Computed values

| Crystal | Symmetry | Functional | Result |
|---|---|---|---|
| TiPtSi | Pnma | r2SCAN meta-GGA | cell volume V 177.3 Å³; number of formula units Z 4; volume per atom 14.77 Å³ |
| LaI₂Cl | Cmcm | r2SCAN+rVV10 | cell volume V 581.4 Å³; number of atoms in the cell 16 |